Calculated properties

crystal & space group & functional & result \\
\hline
rock-salt SrTe & Fm-3m & r²SCAN+rVV10 & unit cell volume 297.2 Å³; number of atoms in the cell 8 \\
Sc3RhNi2 & P4/mmm & DFT (r2SCAN) & unit cell volume (Z = 1) 95.47 Å³ \\
Rh$_{3}$La$_{3}$Sb$_{4}$ & I$\bar{4}$3d & DFT (r2SCAN) & unit cell volume (40 atoms) 987.6 Å³ \\
La3Ni3Zn & Cmcm & DFT (PBE) & unit cell volume (28 atoms) 595.3 Å³ \\